First-principles data

## ZrSn₂O₆ (zirconium tin oxide) (No. 136)
r2SCAN, of the electrons alone, at long wavelengths results
birefringence Δn: 0.118
refractive index n: 2.062

## Li₂CdTiO₄ (lithium cadmium titanium oxide) (No. 13)
r2SCANh, of the electrons alone, at long wavelengths results
birefringence Δn: 0.063
refractive index n: 2.101

## PbZrO3 (Amm2)
r2SCANh, of the electrons alone, at long wavelengths results
birefringence Δn: 0.077
refractive index n: 2.280
experiment: PbZrO3 (Pbam): refractive index 2.16 (at 589 nm, least principal value)

## NaIn₃S₅ (sodium indium sulfide) (No. 55)
r2SCAN, of the electrons alone, at long wavelengths results
birefringence Δn: 0.066
refractive index n: 2.574

## pyrochlore Pb2Ta2O7 (Fd-3m)
r2SCANh, of the electrons alone, at long wavelengths results
birefringence Δn: 0.000
refractive index n: 2.405

## AlSiCN (Pmn21)
r2SCAN, of the electrons alone, at long wavelengths results
birefringence Δn: 0.108
refractive index n: 2.316

## Si₈H₃Br₃ (No. 173)
r2SCAN, of the electrons alone, at long wavelengths results
birefringence Δn: 0.240
refractive index n: 2.371

## Gd₄Mo₄O₁₁ (gadolinium molybdenum oxide) (No. 55)
PBEsol+U, on the structure from r2SCAN+U, of the electrons alone, at long wavelengths results
birefringence Δn: 0.225
refractive index n: 2.534

## Li2BeF4 (Cmcm)
r2SCAN, of the electrons alone, at long wavelengths results
birefringence Δn: 0.003
refractive index n: 1.386
experiment: Li2BeF4 (rhombohedral, R-3): size of the birefringence 0.006, refractive index 1.3

## orthorhombic SrSnO3 (Pnma)
r2SCAN, of the electrons alone, at long wavelengths results
birefringence Δn: 0.008
refractive index n: 1.996

## Mg2Ga2(CN2)5 (C2/m)
r2SCANh, of the electrons alone, at long wavelengths results
birefringence Δn: 0.594
refractive index n: 1.918

## K₂SeS₂ (No. 36)
r2SCAN, of the electrons alone, at long wavelengths results
birefringence Δn: 0.581
refractive index n: 2.138